DFT results

According to r2SCAN+rVV10, amorphous Zr37La31Al25Nb7 oxide (remark: a learned potential made the glass) has a density of 5.26 g/cm³.